CaF<sub>2</sub> [Fm-3m, No. 225], F interstitial complexed with a F interstitial
functional: PBE0
transition level above valence band (+1/0): 1.41 eV
transition level above valence band (0/-1): 2.40 eV
transition level above valence band (-1/-2): 2.68 eV

Sr<sub>2</sub>Nb<sub>2</sub>O<sub>7</sub> [Cmc2<sub>1</sub>, No. 36], Nb_Sr–Sr_Nb double antisite, charge: 0
functional: r²SCAN
energy to exchange two nearby atoms: 3.71 eV

HfNb<sub>2</sub>Te<sub>2</sub> [I4/mmm, No. 139]
functional: r2SCAN+rVV10
mean interband ε2 from 800 to 2500 nm: 20

Y<sub>5</sub>Ta<sub>2</sub>O<sub>12</sub> [C2/m, No. 12], (100) facet, top layer Y, then Y and 2 O
functional: r²SCAN
outer atoms move out from slab middle (Y): -0.33 Å

La2Ti3O9 [P-1], electrons
functional: r2SCAN + spin-orbit coupling
highest power factor over relaxation time (300 K): 9.9 ×10¹⁰ W/(m K² s)
highest power factor over relaxation time (600 K): 14 ×10¹⁰ W/(m K² s)
highest power factor over relaxation time (900 K): 16 ×10¹⁰ W/(m K² s)

Be<sub>2</sub>(BO<sub>3</sub>)F [R-3c, No. 167], mobile electrons
functional: HSE06 + spin-orbit coupling
highest power factor over relaxation time (600 K): 9.4 ×10¹⁰ W/(m K² s)
highest power factor over relaxation time (900 K): 17 ×10¹⁰ W/(m K² s)

Ni(001)/AlF<sub>3</sub>(10−10) stack
functional: r2SCAN+rVV10
spacing: 2.30 Å

CaSn<sub>3</sub>Cl<sub>8</sub> [R-3m, No. 166]
functional: r2SCAN+rVV10
electron density of states mass: 1.2 m_e
effective density of conduction states at 300 K: 3.1e+19 per cm³
distance to the next conduction band: 0.65 eV
hole mass: 1.9 m_e
hole density of states mass: 5.1 m_e
effective density of valence states at 300 K: 2.9e+20 per cm³